First-principles data

r2SCAN predicts that ThHf3N5 (Cmcm) has a unit cell volume (Z = 4) of 464.8 Å³ and a volume per atom of 12.91 Å³. SOGGA gives orthorhombic Y2C (#63) a unit cell volume (Z = 4) of 271.6 Å³. r2SCAN+rVV10 predicts that KBa2CrTe5 (Cmcm) has a conventional cell volume of 1209 Å³ and a number of atoms in the cell of 36. revPBE predicts that trigonal GeSi2 (#164) has a unit cell volume of 133.0 Å³, a number of formula units Z of 2 and a volume per atom of 22.17 Å³.